Formula  Space group  Functional  Result
orthorhombic BiAu2Ca2  Cmmm, No. 65  r2SCAN+rVV10  resistivity times mean free path along worst axis 36.1 ×10⁻¹⁶ Ω m²
monoclinic ordered ZnGa1.5Al0.5  P2_1/m, No. 11  r2SCAN  resistivity times mean free path along worst axis 33.3 ×10⁻¹⁶ Ω m²
PbTc2O6  R-3m  r2SCAN  resistivity times mean free path along worst axis 297 ×10⁻¹⁶ Ω m²
monoclinic CuPt8Pd2  C2/m, No. 12  r2SCAN  resistivity times mean free path along worst axis 13.3 ×10⁻¹⁶ Ω m²
Mg5Ag2Ga2  C2/m  r2SCAN  resistivity times mean free path along worst axis 20.0 ×10⁻¹⁶ Ω m²
tetragonal Pt5Mg2B  I4mm, No. 107  r2SCAN  resistivity times mean free path along worst axis 18.8 ×10⁻¹⁶ Ω m²
hexagonal AlCuDy  P-62m, No. 189  r2SCAN  resistivity times mean free path along worst axis 17.8 ×10⁻¹⁶ Ω m²
brownmillerite AlMnCa2O5  -  r2SCAN+U  resistivity times mean free path along worst axis 117 ×10⁻¹⁶ Ω m²; spin polarisation of current 100 %
monoclinic Ta3Li2N5  C2/m, No. 12  r2SCAN  resistivity times mean free path along worst axis 38.3 ×10⁻¹⁶ Ω m²
monoclinic PtAgTe4  P2/m, No. 10  r2SCAN+rVV10  resistivity times mean free path along worst axis 29.0 ×10⁻¹⁶ Ω m²
Zr4MoAu3  P4/mmm  r2SCAN  resistivity times mean free path along worst axis 19.5 ×10⁻¹⁶ Ω m²
tetragonal In12ScCa3  P4/mmm, No. 123  r2SCAN  resistivity times mean free path along worst axis 14.6 ×10⁻¹⁶ Ω m²
tetragonal InHf4Ge7  I-4m2, No. 119  r2SCAN  resistivity times mean free path along worst axis 74.5 ×10⁻¹⁶ Ω m²
tetragonal Mn2DySi2  I4/mmm, No. 139  r2SCAN  resistivity times mean free path along worst axis 19.7 ×10⁻¹⁶ Ω m²
YSnBi2  P4/mmm  r2SCAN+rVV10  resistivity times mean free path along worst axis 17.9 ×10⁻¹⁶ Ω m²
Ti2TaSn  Cmcm  r2SCAN  resistivity times mean free path along worst axis 16.5 ×10⁻¹⁶ Ω m²
Eu2Zn2P3  C2/m  r2SCAN  resistivity times mean free path along worst axis 291 ×10⁻¹⁶ Ω m²; spin polarisation of current 33 %
rhombohedral Pd3Mo  R-3m, No. 166  r2SCAN  resistivity times mean free path along worst axis 12.4 ×10⁻¹⁶ Ω m²
monoclinic Sn6In2Ca  C2/m, No. 12  r2SCAN  resistivity times mean free path along worst axis 19.2 ×10⁻¹⁶ Ω m²
tetragonal In3ZnMg4  P4/mmm, No. 123  r2SCAN  resistivity times mean free path along worst axis 9.82 ×10⁻¹⁶ Ω m²
orthorhombic Ti12Sb3Te  Pmmm, No. 47  r2SCAN  resistivity times mean free path along worst axis 21.2 ×10⁻¹⁶ Ω m²; spin polarisation of current 18 %
Y3Cu2Zn9  Immm  r2SCAN  resistivity times mean free path along worst axis 18.4 ×10⁻¹⁶ Ω m²
Ni2ZrSi  Cmcm  r2SCAN  resistivity times mean free path along worst axis 20.4 ×10⁻¹⁶ Ω m²
hexagonal BiZr4SbAs2  P-6m2, No. 187  r2SCAN  resistivity times mean free path along worst axis 56.8 ×10⁻¹⁶ Ω m²